Computed values

At the r²SCAN with HSE06 band edges level, a silver interstitial in AgBiF₄ (P4/mmm) (remark: further charges may be stable) shows a number of unpaired electrons in the +1 charge state of 0.00 and a number of unpaired electrons in the 0 charge state of 1.